First-principles data

Formula & Space group & System & Functional & Theoretical electronic band gap [eV] \\
\hline
Y$_{2}$ZnIn & P4/mmm & - & HISS & 0.00 \\
TiCoSn & Pnma & - & HSE & 0.00 \\
Y2MgN & P63/mmc & - & r²SCAN & 0.00 \\
Mn$_{2}$ScInO$_{6}$ & R3 & - & HSE & 1.52 \\
C3H5Cl3MnN2 & C2/c & - & HSE & 4.47 \\
La$_{2}$NiZrS$_{5}$ & Cmc2$_{1}$ & - & HSE & 0.47 \\
VCoGe & Pnma & (100) surface, 8.9 Å film & HSE & 0.00 \\
Al$_{7}$P$_{2}$As$_{3}$Sb$_{2}$ & Cm & - & mBJ & 1.34 \\
KPdScCl$_{6}$ & P312 & - & HSE & 2.69 \\
C6H4Cl2N2NiO & P2/c & - & HSE & 2.46 \\
Ca2Bi2O7 & C2/m & on the lattice of Ca2V2O7 & HSE & 2.25 \\
Ca2Pd2Ge & C2/c & (100) surface, 9.4 Å film & r²SCAN+SOC & 0.00 \\
Sr2PH & P21/c & - & HSE & 2.31 \\
K2CuIrH6 & P-3m1 & - & HSE & 3.24 \\
BiTiRuO6 & P312 & - & HSE & 1.43 \\
Ba3PdPt & C2/m & - & r²SCAN & 0.00 \\